formula, space group, case, theory, E_form at the VBM (q = +1) [eV]
BaSbO2Cl, Cmcm, "Cl vacancy, in the growth that favours it most", r²SCAN with HSE06 band edges, -0.93